FeInF<sub>6</sub> (No. 148) / DFT-HSE06 (remark: not the ground state) / unit cell volume (hexagonal axes): 358.3 Å³ / number of atoms in the cell: 24
barium molybdate (No. 11) / PET-OMAD-S (machine-learned potential) / unit cell volume (12 atoms): 205.3 Å³ / volume per atom: 17.11 Å³
LiMgH<sub>3</sub> (No. 161) / DFT-PBE / volume of the unit cell (hexagonal axes, Z = 6): 283.5 Å³
hexagonal zinc telluride (No. 186) / DFT-PBEsol / cell volume: 112.0 Å³ / number of formula units Z: 2